Simulation summary

Task: estimate the r2SCAN meta-GGA result for TmCuSn (space group P63/mmc).
Answer: EFG tensor eigenvalue Vzz for Cu 3.42 ×10²¹ V/m², (Vxx − Vyy)/Vzz at the Cu site 0.00, magnitude of CQ(Cu) 18.2 MHz, highest NQR transition frequency for Cu 9.09 MHz, EFG tensor eigenvalue Vzz for Sn 4.34 ×10²¹ V/m² and (Vxx − Vyy)/Vzz at the Sn site 0.00

Q: What does G0W0 from r2SCAN, plus r2SCAN's shift by spin-orbit coupling give for γ-tungsten(VI) oxide (structure relaxed at the r²SCAN level)?
A: The computed bandgap is 3.05 eV.
Experimentally, WO3 (P21/c) has a band gap of 2.8 eV (monoclinic).

Task: estimate the r2SCAN+rVV10 result for Ca7Ge4Cl28 (space group P-1).
Answer: compression modulus 11 GPa

Task: estimate the HSE06 hybrid DFT result for ordered InP0.125As0.875 (space group R3m).
Answer: ΔHf -0.35 eV atom⁻¹

Q: What does r2SCAN+U+rVV10 give for Fr3Co2Br8 (space group R-3m)?
A: The nearest-neighbour bond length d(Co–Br) is 2.37 Å and the nearest-neighbour bond length d(Fr–Br) is 3.62 Å.

Q: What does r2SCAN meta-GGA give for LaAu2GeSi (space group I4mm)?
A: The (Vxx − Vyy)/Vzz at the La site is 0.00, the EFG tensor eigenvalue Vzz for Ge is 3.32 ×10²¹ V/m² and the (Vxx − Vyy)/Vzz at the Ge site is 0.00.

Task: estimate the r2SCAN meta-GGA result for ScMg3Ag2 (space group P6_3/mmc).
Answer: real dielectric function ε1(633 nm) -4.0 and optical dielectric constant (imaginary part, 633 nm) 12

Q: What does r2SCAN meta-GGA give for Sc4Pt2Zn3 (space group P-3m1)?
A: The modulus of rigidity (G) is 35.7 GPa, the elastic modulus is 95.6 GPa, the Poisson ratio is 0.34, the volumetric mass density is 7.83 g/cm3, the modulus of hydrostatic compression is 98.8 GPa and the universal anisotropy factor AU is 0.51.